First-principles data

[DFT-r2SCAN] NaTmGeO₄ in Pnma, at 600 K: 100 × F_cubic/F_harmonic at classical thermal displacements = 22, four-phonon scattering as a percentage of all scattering of heat-carrying phonons = 9, coherence contribution to lattice thermal conductivity in percent = 16
[r²SCAN+rVV10] zincblende manganese(II) telluride, at 300 K: 100 × F_cubic/F_harmonic at classical thermal displacements = 25, four-phonon scattering as a percentage of all scattering of heat-carrying phonons = 48, coherence contribution to lattice thermal conductivity in percent = 1